Q: What does r²SCAN give for full-Heusler SnHfPd2?
A: The unit cell volume (Z = 4) is 282.2 Å³.

Task: estimate the r²SCAN result for TiOF2 in C2/m.
Answer: conventional cell volume (Z = 4) 205.6 Å³